ordered CuIn$_{0.5}$Ga$_{0.5}$Te$_2$ (space group #82)
functional: HSE06 + SOC
undoped Seebeck coefficient (600 K): -460 μV/K
undoped Seebeck coefficient (900 K): -248 μV/K